Calculated properties

Task: estimate the G0W0@r2SCAN result for Fe4MnZnO8 [F-43m] (start: r²SCAN).
Answer: r2SCAN+G0W0 band gap 1.71 eV, G0W0/r2SCAN lowest spin-allowed direct bandgap 1.71 eV, CBM exchange splitting ΔEex (G₀W₀/r²SCAN) 1.78 eV and VBM spin splitting from G0W0 with an r2SCAN starting point 0.27 eV

Q: What does r2SCAN meta-GGA give for RbNdP4O12 [C2/c]?
A: The effective mass of electrons along the crystallographic b axis is 0.50 mₑ, the conduction-band effective mass at 17° from [10−1] is 0.53 mₑ and the effective electron mass m*e (∥ [101]) is 0.57 mₑ.

Q: What does r2SCAN+rVV10 give for YSr2KI8 [P2/m]?
A: The volume per atom is 45.1 Å^3/atom.

Task: estimate the r2SCAN meta-GGA result for NaCa2Al2(PO4)2(OH)F4·2H2O [P21/m].
Answer: compression modulus 83 GPa